Calculated properties

Crystal & Symmetry & System & Method & Remark & Result \\
\hline
V2SnS5Te & P3m1, trigonal & (0001) biaxial strain, ε_∥ = +1.5%, ε_⊥ = 0 & PBEsol+DMFT & - & electronic specific heat coefficient 47.673 mJ/(mol K²) \\
SrAu2Sb & Cmcm & - & r²SCAN & - & formation energy relative to the convex hull 112 meV atom⁻¹; cohesive energy per atom 3.45 eV atom⁻¹; density of states at the Fermi level 0.45 per eV per atom; bare electronic specific heat coefficient γ 4.20 mJ/(mol K²); mass density 10.34 g/cm^3; DFT+SOC formation energy -0.651 eV atom⁻¹ \\
La10Ge3Te3 & P-62m, hexagonal & - & r²SCAN & - & formation energy relative to the convex hull 79 meV atom⁻¹; cohesive energy per atom 4.68 eV atom⁻¹; density of states at the Fermi level 0.69 per eV per atom; bare electronic specific heat coefficient γ 25.9 mJ/(mol K²); mass density 6.58 g/cm^3; DFT+SOC formation energy -1.069 eV atom⁻¹ \\
Li7SbO6 & R3 & - & r²SCAN & - & constant-volume heat capacity at 50 K 14 J/(mol K); constant-volume heat capacity at 100 K 64 J/(mol K); constant-volume heat capacity at 200 K 179 J/(mol K); constant-volume heat capacity at 298 K 248 J/(mol K); constant-volume heat capacity at 600 K 318 J/(mol K); constant-volume heat capacity at 1000 K 337 J/(mol K) \\
Cr5Al2C3 & R-3m & - & r²SCAN & - & formation energy relative to the convex hull 18 meV atom⁻¹; cohesive energy per atom 4.83 eV atom⁻¹; density of states at the Fermi level 0.49 per eV per atom; bare electronic specific heat coefficient γ 11.5 mJ/(mol K²); mass density 5.36 g/cm^3 \\
rammelsbergite (NiAs2) & Pnnm & - & r²SCAN & - & entropy of lattice vibrations at 50 K 5.1 J/(mol K); entropy of lattice vibrations at 100 K 23.4 J/(mol K); entropy of lattice vibrations at 200 K 60.0 J/(mol K); entropy of lattice vibrations at 298 K 86.4 J/(mol K); entropy of lattice vibrations at 600 K 136.2 J/(mol K); entropy of lattice vibrations at 1000 K 174.0 J/(mol K) \\
GaHf2C & P63/mmc, hexagonal & - & r²SCAN & - & formation energy relative to the convex hull 20 meV atom⁻¹; cohesive energy per atom 6.64 eV atom⁻¹; density of states at the Fermi level 0.25 per eV per atom; bare electronic specific heat coefficient γ 2.36 mJ/(mol K²); mass density 11.24 g/cm^3; DFT+SOC formation energy -0.848 eV atom⁻¹ \\
Co5Ti3 & Cmmm, orthorhombic & [001] axis strained uniaxially by +0.5% & PBEsol+DMFT & - & electronic specific heat coefficient 20.904 mJ/(mol K²) \\
amorphous Bi61Zr31Ba8 oxide & - & - & r2SCAN+rVV10 & a learned potential made the glass; the cells have voids & vibrational entropy at 300 K 3.18 k_B per atom; zero-point energy 54.1 meV atom⁻¹ \\
Bi2InAu4Sb & I4/mmm, tetragonal & - & r2SCAN+rVV10 & - & formation energy relative to the convex hull 63 meV atom⁻¹; cohesive energy per atom 3.25 eV atom⁻¹; density of states at the Fermi level 0.46 per eV per atom; bare electronic specific heat coefficient γ 8.72 mJ/(mol K²); mass density 12.53 g/cm^3; DFT+SOC formation energy 0.012 eV atom⁻¹ \\
MgHf2Ni9 & P4/mmm & - & r²SCAN & - & formation energy relative to the convex hull 38 meV atom⁻¹; cohesive energy per atom 5.03 eV atom⁻¹; density of states at the Fermi level 0.39 per eV per atom; bare electronic specific heat coefficient γ 10.9 mJ/(mol K²); mass density 10.24 g/cm^3; DFT+SOC formation energy -0.342 eV atom⁻¹ \\
AuCuPd6 & P2/m, monoclinic & using the Ni6CuAu cell parameters & PBEsol+DMFT & - & electronic specific heat coefficient 23.008 mJ/(mol K²) \\
cubic perovskite BaMoO3 & Pm-3m & - & PBEsol+DMFT & - & electronic specific heat coefficient 8.265 mJ/(mol K²) \\
Ir2HfCa & P4/mmm, tetragonal & - & r²SCAN & - & formation energy relative to the convex hull 0.0 meV atom⁻¹; cohesive energy per atom 6.45 eV atom⁻¹; density of states at the Fermi level 0.29 per eV per atom; bare electronic specific heat coefficient γ 2.76 mJ/(mol K²); mass density 13.5 g/cm^3; DFT+SOC formation energy -0.759 eV atom⁻¹ \\
Ta4AuC2P & P-6m2 & - & r²SCAN & - & formation energy relative to the convex hull 36 meV atom⁻¹; cohesive energy per atom 7.40 eV atom⁻¹; density of states at the Fermi level 0.36 per eV per atom; bare electronic specific heat coefficient γ 6.72 mJ/(mol K²); mass density 14.34 g/cm^3; DFT+SOC formation energy -0.670 eV atom⁻¹ \\
W2LaRbO8 & C2/m, monoclinic & - & r²SCAN & - & entropy of lattice vibrations at 50 K 28 J/(mol K); entropy of lattice vibrations at 100 K 84 J/(mol K); entropy of lattice vibrations at 200 K 190 J/(mol K); entropy of lattice vibrations at 298 K 272 J/(mol K); entropy of lattice vibrations at 600 K 451 J/(mol K); entropy of lattice vibrations at 1000 K 596 J/(mol K) \\
Ir4Ca3Si4 & Immm, orthorhombic & - & r²SCAN & - & formation energy relative to the convex hull 75 meV atom⁻¹; cohesive energy per atom 5.75 eV atom⁻¹; density of states at the Fermi level 0.36 per eV per atom; bare electronic specific heat coefficient γ 9.3 mJ/(mol K²); mass density 8.17 g/cm^3; DFT+SOC formation energy -0.875 eV atom⁻¹ \\
Pt2Ni3Ti4 & C2/m, monoclinic & - & r²SCAN & - & formation energy relative to the convex hull 95 meV atom⁻¹; cohesive energy per atom 5.50 eV atom⁻¹; density of states at the Fermi level 0.91 per eV per atom; bare electronic specific heat coefficient γ 19.17 mJ/(mol K²); mass density 10.08 g/cm^3; DFT+SOC formation energy -0.608 eV atom⁻¹ \\
ZnAu4Mn & C2/m, monoclinic & - & r²SCAN & - & formation energy relative to the convex hull 21 meV atom⁻¹; cohesive energy per atom 3.28 eV atom⁻¹; density of states at the Fermi level 0.30 per eV per atom; bare electronic specific heat coefficient γ 4.20 mJ/(mol K²); mass density 15.19 g/cm^3; DFT+SOC formation energy -0.225 eV atom⁻¹ \\
PbAg2K3F9 & P-3m1, trigonal & - & r²SCAN & - & formation energy relative to the convex hull 66 meV atom⁻¹; cohesive energy per atom 3.49 eV atom⁻¹; density of states at the Fermi level 0.28 per eV per atom; bare electronic specific heat coefficient γ 9.9 mJ/(mol K²); mass density 4.40 g/cm^3; DFT+SOC formation energy -2.204 eV atom⁻¹ \\
Rh4Fe3Mg & Pmmm, orthorhombic & - & r²SCAN & - & formation energy relative to the convex hull 10 meV atom⁻¹; cohesive energy per atom 5.02 eV atom⁻¹; density of states at the Fermi level 0.29 per eV per atom; bare electronic specific heat coefficient γ 5.52 mJ/(mol K²); mass density 9.15 g/cm^3 \\
Au2Ag3La3 & P-62m, hexagonal & - & r²SCAN & - & formation energy relative to the convex hull 49 meV atom⁻¹; cohesive energy per atom 3.95 eV atom⁻¹; density of states at the Fermi level 0.76 per eV per atom; bare electronic specific heat coefficient γ 14.24 mJ/(mol K²); mass density 9.22 g/cm^3; DFT+SOC formation energy -0.554 eV atom⁻¹ \\
NiCuSr2O3Se & P4/nmm, tetragonal & - & PBEsol+DMFT & - & electronic specific heat coefficient 20.816 mJ/(mol K²) \\
La3TeS2 & P-3m1 & - & r2SCAN+rVV10 & - & formation energy relative to the convex hull 18 meV atom⁻¹; cohesive energy per atom 5.80 eV atom⁻¹; density of states at the Fermi level 0.54 per eV per atom; bare electronic specific heat coefficient γ 7.68 mJ/(mol K²); mass density 6.04 g/cm^3; DFT+SOC formation energy -2.239 eV atom⁻¹ \\
In32Sn7TeS32 & R3 & - & a learned potential, harmonic, on a structure that the potential relaxed and DFT didn't & - & first phononic band gap edge ratio from a machine-learned interatomic potential (upper/lower, 1 when there is no gap) 1.09; E_ZP (ML potential) 32.6 meV atom⁻¹; vibrational entropy at 298 K by a learned potential 2556 J/(mol K) \\
Bi2Sn2Sr & P21/m, monoclinic & - & r2SCAN+rVV10 & - & formation energy relative to the convex hull 90 meV atom⁻¹; cohesive energy per atom 3.14 eV atom⁻¹; density of states at the Fermi level 0.36 per eV per atom; bare electronic specific heat coefficient γ 4.25 mJ/(mol K²); mass density 7.84 g/cm^3; DFT+SOC formation energy -0.350 eV atom⁻¹ \\
InCuIrHf & F-43m, cubic & - & r²SCAN & - & formation energy relative to the convex hull 72 meV atom⁻¹; cohesive energy per atom 5.43 eV atom⁻¹; density of states at the Fermi level 0.54 per eV per atom; bare electronic specific heat coefficient γ 5.12 mJ/(mol K²); mass density 13.67 g/cm^3; DFT+SOC formation energy -0.482 eV atom⁻¹ \\
AlZnZr & P63/mmc, hexagonal & - & r²SCAN & - & formation energy relative to the convex hull 15 meV atom⁻¹; cohesive energy per atom 4.09 eV atom⁻¹; density of states at the Fermi level 0.33 per eV per atom; bare electronic specific heat coefficient γ 2.34 mJ/(mol K²); mass density 5.83 g/cm^3 \\
CuPtMo6 & Pm-3, cubic & - & PET-OMAD-S (machine-learned potential) & - & minimum optical phonon frequency ω_min at the Γ point (imaginary modes negative) 103.5 1/cm; average linear CTE at 300 K 7.016 ppm/K; Grüneisen parameter at 300 K 1.999; molar heat capacity at constant pressure and 300 K 190.24 J/(mol K); entropy (298.15 K) 254.56 J/(mol K) \\
Ag2Mg5La & Immm, orthorhombic & - & r²SCAN & - & formation energy relative to the convex hull 18 meV atom⁻¹; cohesive energy per atom 2.45 eV atom⁻¹; density of states at the Fermi level 0.56 per eV per atom; bare electronic specific heat coefficient γ 10.56 mJ/(mol K²); mass density 4.19 g/cm^3 \\
Ru3Sc3GeSi2 & P-62m, hexagonal & element: Ge & r2SCAN, harmonic & - & r2SCAN first phonon gap ω_top/ω_bottom (no gap = 1) 1; DFT-r2SCAN zero point energy 42.2 meV atom⁻¹; phonon entropy at 298 K calculated with r2SCAN 234.9 J/(mol K); germanium phonon band centre ω_av (r2SCAN) 222 1/cm; mean force constant of Ge (r2SCAN) 240 N/m; one-dimensional root-mean-square displacement of germanium at 0 K from r2SCAN 0.036 Å \\
Mo3Nb2Ti & Cmmm, orthorhombic & under biaxial strain of +1.5% in the (010) plane & PBEsol+DMFT & - & electronic specific heat coefficient 16.200 mJ/(mol K²) \\